HSE06 predicts that strontium arsenate (space group P21/c, monoclinic) has a calculated smallest direct band-gap energy Eg,dir of 5.76 eV and a calculated electronic band gap Eg with SOC included of 5.74 eV.
HSE06 predicts that Na2S7 (space group Pbcn) has a calculated smallest direct band-gap energy Eg,dir of 2.33 eV, a mass density of 1.81 g/cm^3 and a formation energy ΔEcp relative to the most competing phases of 18 meV per atom.